DFT results

Crystal; Symmetry; Method; Result
As₂HfO₇; P6₃/m; a calculation of effective masses (r2SCAN on HSE06's structure, without spin-orbit coupling); "density-of-states mass of the electrons 1.39 mₑ; density-of-states mass of the holes 12.25 mₑ; mean hole mass 6.82 mₑ; electrons' least distance to the next band, among the states near their edge 0.63 eV; electron mass in the lightest direction 0.49 mₑ; electron mass in the heaviest direction 0.76 mₑ"
AlBiO₃; Pmc2₁; r²SCAN; "density-of-states mass of the electrons 0.35 mₑ; density-of-states mass of the holes 1.01 mₑ; electrons' least distance to the next band, among the states near their edge 2.07 eV; electron mass in the lightest direction 0.34 mₑ; electron mass in the heaviest direction 0.37 mₑ; distance from the electrons' edge to the other spin's 0.00 eV"
OsAs12O20; I23; r²SCAN; "density-of-states mass of the electrons 3.33 mₑ; density-of-states mass of the holes 8.44 mₑ; electrons' least distance to the next band, among the states near their edge 0.13 eV; electron mass in the lightest direction 3.13 mₑ; electron mass in the heaviest direction 3.13 mₑ; distance from the electrons' edge to the other spin's 0.00 eV"
F₃In; R3̄c; r²SCAN; "density-of-states mass of the electrons 0.50 mₑ; density-of-states mass of the holes 11.00 mₑ; electron mass in the lightest direction 0.47 mₑ; electron mass in the heaviest direction 0.53 mₑ; distance from the electrons' edge to the other spin's 0.00 eV; holes' least distance to the next band, among the states near their edge 0.00 eV"